First-principles data

DFT (r2SCAN) run on Ni5Sn (Cmmm) finished: conventional cell volume = 141.9 Å³, number of formula units Z = 2
DFT (r2SCAN) run on Be2AlO2N (R3m) finished: conventional cell volume (hexagonal axes) = 266.8 Å³, number of atoms in the cell = 36, volume per atom = 7.410 Å³